{"compound": "SnInSb", "space_group": "P63mc, No. 186", "method": "OFR2", "atomic volume [Å^3/atom]": 28.8}
{"compound": "Pt6RhCo", "space_group": "P4/mmm, No. 123", "method": "r²SCAN+SOC", "spin magnetization μ₀M [T]": 0.54}
{"compound": "Cu3HoPb2Sr2O8", "space_group": "P4/mmm, No. 123", "method": "r²SCAN+U", "Bader partial charge averaged over Sr sites [e]": 1.62, "Bader partial charge averaged over Pb sites [e]": 1.17, "Bader partial charge averaged over Ho sites [e]": 2.20, "Bader partial charge averaged over Cu sites [e]": 0.91, "Bader partial charge averaged over O sites [e]": -1.31}
{"compound": "Zn3Ni2Ge", "space_group": "Fd-3m, No. 227", "method": "r2SCAN", "g(EF) [per eV per atom]": 0.32}